cubic La3Al5S12 [Ia-3d, #230], at 600 K / r²SCAN / lattice thermal conductivity 1.9 W/(m K) / isotopically pure lattice thermal conductivity 2.1 W/(m K) / lattice thermal conductivity in 100 nm grains 1.4 W/(m K) / lattice thermal diffusivity 1.0 mm²/s / isochoric heat capacity 1.83 MJ/(m³ K) / heat capacity weighted anharmonic linewidth percent of frequency 3.3
monoclinic LuTiO3Cl [C2/m, #12], at 600 K / r²SCAN / cubic forces at classical thermal displacements percent of harmonic 20 / four phonon percent of heat carrying phonons scattering 12 / tunnelling percent of conductivity 26
triclinic La4CuAu2As8 [P1, #1], neutral lanthanum monovacancy / r²SCAN / change of the net moment by a vacancy 0.00 μB
monoclinic Bi4V2O11 [Cm, #8], interstitial hydrogen atom, in the growth that favours it most / r2SCAN with HSE06 band edges (remark: further charges may be stable; The perfect crystal gains by a distortion that a defect or a carrier set off in another calculation, so it is probably unstable at 0 K, and these numbers are for the undistorted form) / formation energy with Fermi level in mid gap 0.22 eV
hexagonal Li3Ca3Bi2Sb [P-62m, #189] / r2SCAN+SOC / valence spin splitting 0.00 meV / conduction spin splitting 0.00 meV
rhombohedral LaPt4ZnAl2 [R-3m, #166] / r²SCAN / colour CIELAB (L*) 85 / colour CIELAB (a*) -2 / colour CIELAB (b*) 12 / colour CIELAB (C*) 12
orthorhombic Ca2AlSi3 [Imm2, #44] / r²SCAN / plasma frequency 4.17 eV / rms Fermi velocity 7.04 ×10⁵ m/s / resistivity times mean free path 20.6 ×10⁻¹⁶ Ω m² / lowest plasma frequency 3.26 eV / highest plasma frequency 5.42 eV / resistivity times mean free path along best axis 12.3 ×10⁻¹⁶ Ω m²
hexagonal CaAuAs [P63/mmc, #194], conduction electrons / r2SCAN+SOC (remark: The undoped crystal's own electrons and holes change the coefficient by 10 μV/K or more up to 10²⁰ per cm³ at 300 K, up to 10²⁰ at 600 K and up to 10²⁰ at 900 K, and the second set's often at heavier doping and lower temperature too. Those values, of which some even have their sign reversed, hang on the overlap, and on giving electrons and holes the same relaxation time. r2SCAN can close a real gap) / highest power factor over relaxation time (300 K) 6.0 ×10¹⁰ W/(m K² s) / highest power factor over relaxation time (600 K) 19 ×10¹⁰ W/(m K² s) / highest power factor over relaxation time (900 K) 38 ×10¹⁰ W/(m K² s)
cubic TiP [F-43m, #216] / r²SCAN / bulk modulus 92 GPa
monoclinic SrAu4In5 [C2/m, #12] / r²SCAN / interband ε2 (3 eV) 8.8 / interband ε2 (5 eV) 3.8
Zr5Ni3 [P4/mmm], on the lattice of Ti5Ni3 / vdW-DF3-opt2 / calculated band gap 0.0 eV
tetragonal Fe7OsPt8 [I4/mmm, #139] / r2SCAN with spin-orbit coupling in second variation / orbital moment of the most magnetic atom in r2SCAN 0.062 μB
K2S3 [Cmc21] / r²SCAN / refractive indices for light polarised (along a) 2.167 / refractive indices for light polarised (along b) 1.768 / refractive indices for light polarised (along c) 1.942
rhombohedral La2Pd6AlB [R-3m, #166] / r²SCAN / wavelength (dip in reflectance) 650 nm / reflectance (dip in reflectance) 45 %
monoclinic ordered Hf0.6Zr0.4Se2 [C2/m, #12] / r2SCAN+D3(BJ) / volume 25 Å³/atom
Cr2AlB2 MAB phase / r²SCAN / largest atomic moment 0.76 μB / magnetisation 0.00 T / size of the spin polarisation at Fermi level 0.00 % / lead of parallel spins over the best other order -5 meV per magnetic atom
cubic SrLa6Te8 [Fm-3m, #225] / r2SCAN+rVV10 / bulk modulus 50 GPa
monoclinic Ag2CdSiS4 [Pc, #7] / r²SCAN / density 4.51 g/cm³ / energy above competing phases -16 meV/atom / cohesive energy 3.48 eV/atom
rhombohedral Cs5CuBi2 [R-3m, #166] / r2SCAN+rVV10 / energy above hull 31 meV/atom / cohesive energy 2.09 eV/atom / density 5.29 g/cm³ / formation energy with spin-orbit coupling -0.437 eV/atom
tetragonal CaB2C2 [P4/mbm, #127] / r²SCAN / unscreened plasma energy of free electrons 2.31 eV / lowest plasmon 0.66 eV / interband onset 1.02 eV / width of clear window above plasmon 0.36 eV / sunlight absorbed by an opaque piece 68 % / daylight through a 10 nm film 59 %
trigonal Y2HfN3 [P-3m1, #164] / r²SCAN / daylight through a 10 nm film 94 % / width of hyperbolic range 0.00 eV / mean interband ε2 from 800 to 2500 nm 3.0
ZrVO4 [C2/m] / r2SCAN+U / nearest neighbours (V–O) 1.68 Å / nearest neighbours (Zr–O) 2.02 Å
orthorhombic Sr2CaP2 [Cmc21, #36] / r2SCAN+rVV10 / distance to the next valence band 0.03 eV
BiAsTe3 [P21/m], (10-1) surface, ending in 2 Te over As / r2SCAN+rVV10 / outer atoms move out from slab middle (Te) 0.03 Å
face-centered cubic Pd(111) deposited on rhombohedral AgInO2(01-12) / r2SCAN+rVV10 with HSE06 band edges (remark: this method failed a lab check: a barrier's change between two metals on one substrate) / electron barrier 0.245 eV / hole barrier 1.37 eV
monoclinic ordered Zr0.5Ti0.5IrBi [Pm, #6] / r²SCAN / energy above hull 48 meV/atom / cohesive energy 5.53 eV/atom / density 12.16 g/cm³ / formation energy with spin-orbit coupling -0.601 eV/atom
marcasite-type NiSb2(110) on orthorhombic CaZrO3(010), fit 2 / r2SCAN+rVV10 / shortest distance across 1.98 Å / interface dipole 1.26 eV
trigonal Hf2TiS5Se [P3m1, #156] / rev-vdW-DF2 / energy of formation -1.6 eV/atom
P63/mmc Na3P(0001) on P63/mmc AgCoO2(0001) / r2SCAN+rVV10 with HSE06 band edges / valence offset (film less substrate) 0.374 eV / conduction offset (film less substrate) -1.26 eV
Sr2MgGe2O7 melilite, nitrogen-for-oxygen substitution, site 2c at 0 0.5 0.82, in the growth that favours it most / r2SCAN with HSE06 band edges / formation energy with Fermi level in mid gap 2.62 eV
monoclinic CoSbP [P21/c, #14] / HSE06+SOC / undoped conductivity over relaxation time (best conducting, 300 K) 0.020 ×10¹⁸ per Ω m s / undoped conductivity over relaxation time (best conducting, 600 K) 0.84 ×10¹⁸ per Ω m s / undoped conductivity over relaxation time (best conducting, 900 K) 3.8 ×10¹⁸ per Ω m s / undoped conductivity over relaxation time (second, 300 K) 0.0074 ×10¹⁸ per Ω m s / undoped conductivity over relaxation time (second, 600 K) 0.32 ×10¹⁸ per Ω m s / undoped conductivity over relaxation time (second, 900 K) 1.6 ×10¹⁸ per Ω m s
SiGe(100) contacted by VB / r²SCAN / interface energy 2.12 J/m²